Calculated properties

According to DFT (r2SCAN), La3Ni2Si7 in Cmmm has a volume of 18.6 Å³/atom.
According to MS1, CsZnP in P-6m2 has a volume of 28.6 Å³/atom.
According to SevenNet-0 (machine-learned potential), WNi6Ga in P4/mmm has a volume of 11.7 Å³/atom.
At the DFT (r2SCAN) level, Pt3Ga2Ge in P21/m shows a volume of 16.1 Å³/atom.
At the SOGGA11 level, Al7PSb6 in I-4m2 shows a volume of 28.0 Å³/atom.
According to PET-MAD-S 1.6 (machine-learned potential), In2BiSe in R-3m has a volume of 27.9 Å³/atom.
At the DFT-PBEsol level, YRh2PtB in P4/mmm shows a volume of 14.6 Å³/atom.
According to DFT (r2SCAN), ScMnNiGe2 in I-4m2 has a volume of 15.8 Å³/atom.
According to hybrid DFT (HSE06), K4Ca4AsP3 in Amm2 has a volume of 32.0 Å³/atom.
At the DFT (r2SCAN) level, NbPtGa in P-6m2 shows a volume of 15.7 Å³/atom.
According to DFT (r2SCAN), α-samarium(III) sulfide has a volume of 22.9 Å³/atom.
At the PET-OMAD-S (machine-learned potential) level, Zn4S2SeTe in Ama2 shows a volume of 22.1 Å³/atom.
According to DFT (r2SCAN), gallium vanadate in R3c has a volume of 15.0 Å³/atom.
According to MACE-MPA-0+D3(BJ) (machine-learned potential), La2Y2O4TeSe in Amm2 ((001)-plane biaxial strain: -1%) has a volume of 19.2 Å³/atom.
At the r²SCAN+rVV10 level, C10H6Br2O2 in P21/c shows a volume of 12.0 Å³/atom.
According to DFT (r2SCAN), InAt in Fm-3m has a volume of 44.2 Å³/atom.